Calculated properties

| Compound | Symmetry | lab value | Functional | Result |
|---|---|---|---|---|
| AuBiS2 | No. 8 | - | r2SCAN+rVV10 | electron mass (at 27° from [10−1]) 0.22 m_e; electron mass (at 26° from [101]) 0.30 m_e; electron mass (along b) 0.47 m_e |
| PbGe(BO3)2 | R-3 | - | r2SCAN | electron mass (in the ab plane) 0.54 m_e; electron mass (along c) 0.88 m_e |
| 54R-ZnS | - | ZnS (wurtzite, P63mc): electron mass 0.28 m_e (in the basal plane), electron mass 0.28 m_e (along c) | r2SCAN | electron mass (in the ab plane) 0.21 m_e; electron mass (along c) 0.22 m_e |
| Zn2CaNa2Se4 | No. 12 | - | r2SCAN+rVV10 | electron mass (along b) 0.21 m_e; electron mass (at 13° from the normal to the bc plane) 0.23 m_e; electron mass (at 13° from c) 0.26 m_e |
| Ba2TlKF8 | No. 10 | - | r2SCAN | electron mass (at 9° from a) 0.85 m_e; electron mass (at 9° from the normal to the ab plane) 1.1 m_e; electron mass (along b) 2.7 m_e |
| CdPd2P2O8 | No. 70 | - | r2SCAN | electron mass (along a) 0.86 m_e; electron mass (along c) 0.93 m_e; electron mass (along b) 1.1 m_e |
| NiGdCsO3 | No. 63 | - | r2SCAN+U | electron mass (along a) 2.7 m_e; electron mass (along b) 11 m_e; electron mass (along c) 50 m_e |
| C4H9CdCl3N2O | No. 14 | - | r2SCAN+rVV10 | electron mass (at 5° from c) 0.64 m_e; electron mass (along b) 0.90 m_e; electron mass (at 5° from the normal to the bc plane) 1.6 m_e |
| C3H2O4 | No. 92 | - | r2SCAN+rVV10 | electron mass (in the ab plane) 12 m_e; electron mass (along c) 14 m_e |
| N2TeS2 | No. 12 | - | r2SCAN+rVV10 | electron mass (along a) 0.17 m_e; electron mass (along b) 0.17 m_e |
| Cu2SrK2Cl6 | No. 12 | - | r2SCAN+rVV10 | electron mass (along b) 0.46 m_e; electron mass (at 9° from the normal to the bc plane) 0.47 m_e; electron mass (at 9° from c) 0.58 m_e |
| GaLiRb2Sb2 | No. 72 | - | r2SCAN+rVV10 | electron mass (along c) 0.48 m_e; electron mass (along a) 0.54 m_e; electron mass (along b) 26 m_e |
| GaAuS2 | No. 7 | - | r2SCAN | electron mass (at 13° from a) 0.26 m_e; electron mass (at 13° from the normal to the ab plane) 0.43 m_e; electron mass (along b) 1.2 m_e |
| HfSeS | P3m1 | - | r2SCAN+rVV10 | electron mass (in the ab plane) 0.44 m_e; electron mass (along c) 2.2 m_e |
| GaGeCl | No. 63 | - | r2SCAN+rVV10 | electron mass (along a) 0.078 m_e; electron mass (along c) 0.32 m_e; electron mass (along b) 1.4 m_e |
| Y3ScO6 | Cmc21 | - | r2SCAN | electron mass (along c) 2.8 m_e; electron mass (along b) 3.9 m_e; electron mass (along a) 7.7 m_e |